Calculated properties

[HSE06+D3] C6H6IN (P21/m): calculated energy band gap = 4.65 eV
[DFT (r2SCAN)] tetragonal Rh₂TaIn (P4/mmm, tetragonal): average partial charge on rhodium by Bader partitioning = -0.91 e, average partial charge on tantalum by Bader partitioning = 1.27 e, average partial charge on indium by Bader partitioning = 0.55 e
[r2SCAN+rVV10 with HSE06 band edges] triclinic antimony sulfide (P1̄, triclinic), chlorine atom occupying a sulfur lattice site, site 2i at 0.06 0.09 0.38 (remark: further charges may be stable): zero-phonon line (ZPL) for hole capture at q = -1 = 1.46 eV, lattice relaxation energy for hole capture by the -1 charge state = 0.89 eV, luminescence band maximum for radiative capture of a hole by the defect with charge -1 = 0.57 eV, emission FWHM at 300 K for hole capture in charge state -1 = 0.51 eV
[DFT (r2SCAN)] LaIrAl4 (Pmma): shear modulus = 63.2 GPa, Young's modulus = 156 GPa, lateral contraction ratio ν = 0.24, theoretical density = 6.32 g/cc, inverse volume compressibility = 98.8 GPa, Ranganathan–Ostoja-Starzewski anisotropy index = 0.31
[DFT (r2SCAN)] monoclinic MgZr₃Ti (C2/m, monoclinic): interband part of Im ε(ω) at a photon energy of 0.5 eV = 72, interband part of Im ε(ω) at a photon energy of 0.75 eV = 59, interband part of Im ε(ω) at a photon energy of 1 eV = 51, interband part of Im ε(ω) at a photon energy of 1.25 eV = 43, interband part of Im ε(ω) at a photon energy of 1.5 eV = 34, interband part of Im ε(ω) at a photon energy of 2 eV = 24
[r2SCAN+rVV10] triclinic C₂₆H₂₆N₂S₄ (P1, triclinic): average volume per atom = 9.9 A^3/atom
[AM05] B2 MgLa: density of states within about 0.2 eV of the Fermi energy = 1.022 states/eV per atom, average vF = 3.650 10⁵ m/s, Drude plasma energy ħω_p averaged over directions = 3.733 eV, (ρλ)_avg over directions = 14.79 10⁻¹⁶ Ω m²
[DFT (PBEsol)] orthorhombic BaCaMg (Imma, orthorhombic): frequency of the lowest Γ-point optical mode (negative values denote imaginary frequencies) = 33.08 cm⁻¹, total EPC strength λ = 0.372, electron mean free path at 300 K = 3.982 nm
[DFT (r2SCAN)] tetragonal GeSiS₄ (I4̄, tetragonal): compression modulus = 27 GPa
[r2SCAN+rVV10] orthorhombic K₃AuTe (Cmcm, orthorhombic): calculated energy band gap = 1.97 eV
[r2SCAN on a learned potential's paths] monoclinic LaV₃O₉ (P2₁/m, monoclinic), Laᵢ diffusion, ion charge: 3, path: the easiest: E_mig = 2.17 eV
[hybrid DFT (HSE06)] corundum-type indium(III) oxide, -1.5% uniaxial strain along [1-100]: ⟨ε⊥⟩ = 0.550 %